Within HSE06, stannite Cu2HgSiTe4 (I-42m) (-0.8% uniaxial strain along [100]) is found to have a calculated band gap of 0.83 eV.